LDA run on Fe2B (iron hemiboride) in I4/mcm finished: total magnetic moment = 2.17 μB per formula unit
r2SCAN+rVV10 run on RaBa3Nb2O9 in P6_3/m finished: total magnetic moment = 0.00 μB per formula unit
PBEsol run on Fe3CoPdMn in P3m1 (remark: another spin order may be lower) finished: total magnetic moment = 12.42 μB per formula unit
LDA run on Re4Se5Te3 in P3m1 finished: total magnetic moment = 0.00 μB per formula unit
HSE06 run on DyLi2Pb in Fm-3m (remark: other calculations of this phase find no net moment) finished: total magnetic moment = 4.06 μB per formula unit
HSE06 run on rhombohedral barium carbodiimide finished: total magnetic moment = 0.00 μB per formula unit
r²SCAN run on NaCl-type gallium mononitride finished: total magnetic moment = 0.00 μB per formula unit
LDA run on CrPb2 in I4/mmm (remark: not the ground state) finished: total magnetic moment = 3.66 μB per formula unit